| Formula | Symmetry | System | Method | Result |
|---|---|---|---|---|
| CaMg2Pd | Cmcm | - | DFT (r2SCAN) | E above hull 0.0 meV/atom; cohesive energy (E_coh) 2.88 eV atom⁻¹; DOS at the Fermi level 0.54 per eV per atom; bare Sommerfeld coefficient 5.12 mJ/(mol K²); ρ 3.51 g/cm3 |
| Ni3Se2 | Cmcm | - | PBEsol+DMFT | coefficient of the T-linear term in the electronic heat capacity 14.170 mJ/(mol K²) |
| Ba3Pb2BiO9 | P-1 | - | DFT (r2SCAN) | E above hull 0.0 meV/atom; cohesive energy (E_coh) 4.59 eV atom⁻¹; DOS at the Fermi level 0.07 per eV per atom; bare Sommerfeld coefficient 2.6 mJ/(mol K²); ρ 8.14 g/cm3; energy of formation including the spin-orbit interaction -1.887 eV atom⁻¹ |
| LaNi2Cu4 | I4/mmm | - | DFT (r2SCAN) | E above hull 102 meV/atom; cohesive energy (E_coh) 4.19 eV atom⁻¹; DOS at the Fermi level 0.44 per eV per atom; bare Sommerfeld coefficient 7.35 mJ/(mol K²); ρ 8.61 g/cm3 |
| Mg5Zn24 | I-43m | - | DFT (r2SCAN) | E above hull 37 meV/atom; cohesive energy (E_coh) 1.57 eV atom⁻¹; DOS at the Fermi level 0.31 per eV per atom; bare Sommerfeld coefficient 21.5 mJ/(mol K²); ρ 6.37 g/cm3 |
| La2Ni9Si | Cmmm | - | DFT (r2SCAN) | E above hull 2 meV/atom; cohesive energy (E_coh) 4.90 eV atom⁻¹; DOS at the Fermi level 0.69 per eV per atom; bare Sommerfeld coefficient 19.4 mJ/(mol K²); ρ 8.24 g/cm3 |
| V2In2C | P63/mmc | - | PBEsol+DMFT | coefficient of the T-linear term in the electronic heat capacity 8.395 mJ/(mol K²) |
| Sc2GeSe | R-3m | - | a learned potential, harmonic, at constant volume, without any electrons' part, on a structure that the potential relaxed and DFT didn't | harmonic heat capacity at 298 K by a learned potential 93.2 J/(mol K) |
| NiSeS | R-3m | ultrathin sheet, 2-layer | PBEsol+DMFT | coefficient of the T-linear term in the electronic heat capacity 4.065 mJ/(mol K²) |
| Ni5Li | P4/mmm | - | PBEsol+DMFT | coefficient of the T-linear term in the electronic heat capacity 107.82 mJ/(mol K²) |
| La2Fe12P7 | Pm | - | DFT (r2SCAN) | E above hull 91 meV/atom; cohesive energy (E_coh) 4.67 eV atom⁻¹; DOS at the Fermi level 0.47 per eV per atom; bare Sommerfeld coefficient 23.5 mJ/(mol K²); ρ 6.75 g/cm3 |
| Sr2Ag4In5 | Immm | - | DFT (r2SCAN) | E above hull 70 meV/atom; cohesive energy (E_coh) 2.75 eV atom⁻¹; DOS at the Fermi level 0.37 per eV per atom; bare Sommerfeld coefficient 9.6 mJ/(mol K²); ρ 7.30 g/cm3 |